We ran HSE06 hybrid DFT on LiCu5HfWTe8 (Imm2) and found that its cell volume V is 907.2 Å³ and its number of formula units Z is 2.
We ran rev-vdW-DF2 on TaNb3S8 (R3m) and found that its cell volume V (hexagonal axes) is 696.4 Å³ and its number of formula units Z is 3.
We ran DFT (PBEsol) on the barium titanium tin oxide Ba<sub>2</sub>TiSnO<sub>6</sub> (Fm-3m, No. 225) and found that its cell volume V (40 atoms) is 535.6 Å³.
We ran DFT (PBEsol) on the thallium lanthanum oxide TlLaO<sub>3</sub> (Pnma, No. 62) and found that its cell volume V is 299.8 Å³ and its number of formula units Z is 4.
We ran SevenNet-l3i5 (machine-learned potential) on Bi<sub>3</sub>Al<sub>3</sub>KCs<sub>2</sub>H<sub>3</sub> (R3, No. 146) and found that its cell volume V (hexagonal axes) is 1082 Å³ and its number of formula units Z is 3.
When HgTe (F-43m) is calculated with DFT (PBEsol) (remark: doubtful), the cell volume V is 276.4 Å³, the number of atoms in the cell is 8 and the volume per atom is 34.55 Å³.
When the strontium phosphide SrP (C2/m, No. 12) is calculated with PET-OMat-S (machine-learned potential), the cell volume V (Z = 4) is 214.3 Å³.
We ran r2SCAN meta-GGA on the yttrium scandium gallium nitride Y<sub>2</sub>ScGaN<sub>4</sub> (Cm, No. 8) and found that its cell volume V is 205.0 Å³ and its number of formula units Z is 2.
We ran DFT (PBEsol) on boron carbide (Cm, No. 8) and found that its cell volume V (Z = 6) is 215.1 Å³.
We ran r2SCAN meta-GGA on ScYCSe (P6<sub>3</sub>mc, No. 186) and found that its cell volume V (Z = 2) is 146.7 Å³.
We ran DFT (PBEsol) on PbHg$_{2}$Sc$_{3}$Hf$_{3}$N$_{5}$ (R3m) and found that its cell volume V (hexagonal axes) is 619.9 Å³, its number of formula units Z is 3 and its volume per atom is 14.76 Å³.
We ran DFT (PBEsol) on Ti<sub>3</sub>Hf<sub>3</sub>C<sub>2</sub>N<sub>3</sub> (Cm, No. 8) and found that its cell volume V (Z = 2) is 257.2 Å³ and its volume per atom is 11.69 Å³.